Computed values

DFT (r2SCAN) run on ZrHfGe2Sb2 (space group P4mm, #99), on the lattice of ZrNbGe2Sb2 finished: phonon contribution to the basal-plane electrical resistivity at 300 K = 14.31 μΩ-cm, c-axis electron-phonon resistivity at 300 K = 58.53 μΩ-cm, EPC constant λ = 0.331, conduction-electron mean free path at 300 K = 10.31 nm